Computed values

| crystal | symmetry | theory | mean imaginary dielectric constant ε₂ due to interband transitions at wavelengths of 800 to 2500 nm |
|---|---|---|---|
| LaY2Ga6 | P6/mmm | r²SCAN | 12 |
| NbCuZnIn | Pmmm | r²SCAN | 20 |
| orthorhombic CuGa₃Mg₂ | Pmm2 | r²SCAN | 22 |
| tetragonal BaGa₂InMg | I4̄m2 | r²SCAN | 25 |
| tetragonal BCaCo | P4/nmm | r²SCAN+rVV10 | 29 |
| orthorhombic AuBa₂Te₃ | Cmcm | r²SCAN+rVV10 | 11 |
| tetragonal Ag₃Au₁₂Zn | P4/mmm | r²SCAN | 18 |
| Y5Ni2Ge | I4/mcm | r²SCAN | 37 |
| Sr2RuRhGe2 | P-4m2 | r²SCAN | 17 |
| Hf3CBi2 | Immm | r²SCAN+rVV10 | 20 |
| tetragonal As₂ScY | P4/mmm | r²SCAN | 7.4 |
| orthorhombic Ag₃Au₈In₂ | Cmmm | r²SCAN | 42 |
| orthorhombic AlCsTe₃Yb | Cmcm | r²SCAN+rVV10 | 1.4 |
| rhombohedral Bi₂InSe₄ | R3̄m | r²SCAN+rVV10 | 11 |
| tetragonal Ca₂OSnY | P4/mmm | r²SCAN | 12 |
| monoclinic AuPd₄Sb | C2/m | r²SCAN | 45 |